MoRu7 (Cmm2) / PBEsol / bulk modulus B$_{0}$ 337 GPa
YHSeS (Pm) / vdW-DF3-opt1 / cell volume per atom 22 A^3/atom
RuP$_{3}$ (P$\bar{1}$), evaluated at temperature T = 300 K / r2SCAN / cubic force at classical thermal amplitudes (% of harmonic) 11 / percent of heat-carrying phonon scattering due to four-phonon processes 1 / percentage contribution of tunneling to thermal conductivity 0.00
Al$_{4}$CaO$_{7}$ (Pmn2$_{1}$) / r2SCAN / effective hole mass along the crystallographic c axis 3.3 m0 / a-axis hole effective mass 7.5 m0 / m*$_{h}$,b 11 m0
Ti3SnO8 (P2) / r2SCAN (remark: signs depend on the cell's orientation) / electronic contribution to the electro-optic coefficient r41 0.36 pm/V / electronic contribution to the electro-optic coefficient r22 0.97 pm/V / electronic contribution to the electro-optic coefficient r63 0.35 pm/V / electronic contribution to the electro-optic coefficient r43 0.21 pm/V / electronic contribution to the electro-optic coefficient r12 0.19 pm/V / electronic contribution to the electro-optic coefficient r61 0.22 pm/V
Mg$_{2}$Si$_{2}$As$_{3}$P (C2) / r2SCAN / EFG tensor eigenvalue V$_{zz}$ for P -6.81 ×10²¹ V/m² / η of the EFG at P 0.91
AlMgCu$_{2}$Se$_{4}$ (I$\bar{4}$2m) / r2SCAN / average Bader volume of Cu 15.1 Å^3 / average Bader volume of Mg 6.8 Å^3 / average Bader volume of Al 6.4 Å^3 / average Bader volume of Se 34.1 Å^3
CrPSe$_{3}$S (C2/m), evaluated at temperature T = 300 K / r²SCAN+rVV10 / lattice thermal conductivity (κ$_{l}$) along [100] 7.0 W m-1 K-1 / κ$_{lat}$ (b axis) 4.7 W m-1 K-1 / κ$_{L}$ along c 1.1 W m-1 K-1